First-principles data

Formula  Symmetry  Theory  Result
HfAg  P4/nmm  vdW-DF2  conventional cell volume 84.68 Å³; number of atoms in the cell 4
CaRuCoSi2  I-4m2  MACE-MPA-0 (machine-learned potential)  unit-cell volume (Z = 2) 161.9 Å³; volume per atom 16.19 Å³